DFT results

r2SCAN+DMFT at 600 K with a fixed double counting, paramagnetic run on Ti5Te6 (space group No. 12), double counting: fixed, bands: r2scan, kelvin: 600 finished: DMFT gap in the paramagnetic phase = 0.0 eV, largest dynamically screened local magnetic moment along a single axis in the paramagnetic phase (DMFT) = 0.76 μ_B, largest instantaneous local magnetic moment along one axis from DMFT = 1.73 μ_B
PBEsol+DMFT run on Ni5Al (space group No. 189), (10-10) face, thickness t = 3.7 Å finished: largest screened d-shell local moment in the paramagnetic phase = 0.444 μ_B, largest instantaneous d-shell magnetic moment = 1.011 μ_B, quasiparticle mass enhancement factor m*/m_b = 2.872
r2SCAN+U run on Mg2Ni9O13 (space group C2/m) finished: net magnetic moment μ = 0.42 μB/atom
DFT (PBEsol) run on PbGe2Si2 (space group No. 44) finished: minimum optical phonon frequency ω_min at the Γ point (imaginary modes negative) = 32.18 cm^-1